DFT results

## Ni4Al2BiSb (Pm)
LDA results
cell volume (8 atoms): 115.6 Å³
volume per atom: 14.45 Å³